First-principles data

| Compound | Space group | System | Functional | Remark | Result |
|---|---|---|---|---|---|
| AlAm3O5 | No. 140 | - | r2SCAN | - | calculated Eg (with SOC) 0.00 eV |
| Ni2Co2Te5 | P-1 | - | r2SCAN | - | calculated Eg (with SOC) 0.00 eV |
| Hg0.886Mg0.114Te | No. 216 | random-alloy phase | HSE06 | - | calculated Eg (with SOC) 0.03 eV; calculated bowing constant of the band gap 0.18 eV |
| LiScU2O4Cl8 | No. 5 | - | HSE06 | - | calculated Eg (with SOC) 3.40 eV |
| Ag3TeF8 | No. 21 | - | r2SCAN | - | calculated Eg (with SOC) 0.00 eV |
| Ba4SbIBr2 | No. 10 | - | HSE06 | - | calculated Eg (with SOC) 0.00 eV |
| Ti5AuIn2 | No. 139 | - | r2SCAN | - | calculated Eg (with SOC) 0.00 eV |
| ZrRu4Sn3 | No. 139 | - | r2SCAN | - | calculated Eg (with SOC) 0.00 eV |
| Mg2Pt5Sn | No. 55 | - | r2SCAN | - | calculated Eg (with SOC) 0.00 eV |
| Fe2PdPt9 | No. 123 | - | r2SCAN | - | calculated Eg (with SOC) 0.00 eV |
| Zr2BiAs | P63/mmc | - | r2SCAN | - | calculated Eg (with SOC) 0.00 eV |
| Zn2V0.5P1.5O7 | No. 12 | random-alloy phase | HSE06 | The cell didn't keep the structure that is given, since its atoms lie 0.31 Å (rms) from their sites, so its values are those of a distorted form | calculated Eg (with SOC) 4.34 eV |
| HfCoZn11 | No. 12 | - | r2SCAN | - | calculated Eg (with SOC) 0.00 eV |
| CdSe0.977O0.023 | No. 186 | random-alloy phase | HSE06 | - | calculated Eg (with SOC) 1.38 eV |
| Cs3PbNp3S8 | No. 166 | - | r2SCAN+rVV10 | - | calculated Eg (with SOC) 0.06 eV |
| LiYbS2 | R-3m | - | r2SCAN | - | calculated Eg (with SOC) 0.00 eV |
| GaP0.255As0.745 | No. 216 | random-alloy phase | HSE06 | - | calculated Eg (with SOC) 1.60 eV; calculated bowing constant of the band gap 0.14 eV |
| La6BiSb3Te2 | C2/m | - | r2SCAN+rVV10 | - | calculated Eg (with SOC) 0.00 eV |
| AgGa0.633Al0.367O2 | R-3m | random alloy | HSE06 | - | calculated Eg (with SOC) 2.32 eV; calculated bowing constant of the band gap -0.08 eV |
| LaIrZn | No. 62 | - | r2SCAN | - | calculated Eg (with SOC) 0.00 eV |
| SrHf0.375Sn0.625O3 | No. 140 | random-alloy phase | HSE06 | The cell didn't keep the structure that is given, since the atoms of one kind of site moved 0.32 Å together, so its values are those of a distorted form | calculated Eg (with SOC) 4.60 eV; calculated Eg^dir 4.78 eV |
| AgPb2MnCl8 | No. 10 | - | r2SCAN+U+rVV10 | - | calculated Eg (with SOC) 0.00 eV |
| Y6SnTe5 | No. 12 | - | HSE06 | - | calculated Eg (with SOC) 0.00 eV |
| Mo6PtGe | No. 200 | - | r2SCAN | - | calculated Eg (with SOC) 0.00 eV |